* Sc6Ag4AlIn in I4/mmm, no. 139: DFT-PBEsol conventional cell volume (24 atoms) 473.0 Å³
* kesterite Cu2CdGeS4: DFT-PBEsol conventional cell volume 310.6 Å³, number of formula units Z 2
* Ga3Al2PSbAs3 in Cm, no. 8: DFT-PBE conventional cell volume 485.5 Å³, number of atoms in the cell 20
* MgMnAu4 in P4/mmm, no. 123: DFT-r2SCAN conventional cell volume (6 atoms) 103.0 Å³, volume per atom 17.17 Å³